DFT results

Crystal, Case, Functional, Remark, Shift of the electron barrier (doped less clean) [eV]
B in place of Si at the interface of ZrSi2(010) on Si(001), 1.69×10¹⁴ per cm², HSE, a lone dopant may differ; an idealized interface; the same calculation in r2SCAN failed its lab check, 0.35
C in place of As at the interface of Pd(001) on GaAs(001), 1.56×10¹⁴ per cm², r²SCAN, an idealized interface; this method failed its lab check on Si and Ge, 0.16
"N impurity on a mixed (Ge,Si) site at the interface between CoSi2(001) and Si0.5Ge0.5(001)", 1.62×10¹⁴ per cm², HSE, another sort of site lies lower; an idealized interface; the same calculation in r2SCAN failed its lab check, 0.01
H_i at the C49-TiSi2(021)/Si(110) interface, 1.19×10¹⁴ per cm², r²SCAN, an idealized interface; this method failed its lab check, -0.10
Sb substituting for Si at the TiN(001)/Si(001) interface, 1.35×10¹⁴ per cm², r²SCAN, a nearly equal site gives another shift; a lone dopant may differ; an idealized interface; this method failed its lab check, 0.17
interfacial Bi occupying the Si site in the C54-TiSi2(010)/Si(001) contact, 1.35×10¹⁴ per cm², HSE, an idealized interface; the same calculation in r2SCAN failed its lab check, -0.10
O substituting for As at the As-terminated ErAs(001)/GaAs(001) interface, 1.56×10¹⁴ per cm², r²SCAN, the Fermi level reaches a band edge; a lone dopant may differ; an idealized interface; this method failed its lab check on Si and Ge, -0.03